Calculated properties

At the PBEsol level, Be2Si2Bi3Sb in C2 shows a Voigt–Reuss–Hill shear modulus of 34.08 GPa, a Young's modulus E in the Hill approximation of 84.48 GPa, a maximum zone-centre phonon frequency ω_max of the modelled cell of 488.0 cm⁻¹, an energy relative to the composition-weighted average of BeSiSb2 and BeSiBi2 in their I-42d forms of 0.893 meV atom⁻¹, a Poisson's ratio (Voigt–Reuss–Hill average) of 0.239 and a polycrystalline longitudinal sound velocity of 3.896 km/s.

At the r2SCAN level, NiZr6N4 in Cmcm shows a partial DOS of Ni 3d states at EF per eV and Ni atom of 0.63, a partial DOS of Zr 4d states at EF per eV and Zr atom of 0.56 and a partial DOS of N 2p states at EF per eV and N atom of 0.10.

According to r2SCAN, Sr2YSbO6 in P21/c (at 600 K) has a lattice thermal conductivity of 1.9 W m⁻¹ K⁻¹, an isotope-pure lattice thermal conductivity (LTC) of 1.9 W m⁻¹ K⁻¹, a lattice thermal conductivity κL for 100 nm grains of 1.6 W m⁻¹ K⁻¹, a thermal diffusivity α (lattice only) of 0.69 mm²/s, a volumetric specific heat at constant volume of 2.77 MJ/(m³ K) and a heat-capacity-weighted anharmonic linewidth (% of frequency) of 5.6.

According to r2SCAN, La2YAlO6 in R-3 has a bulk modulus of 161 GPa.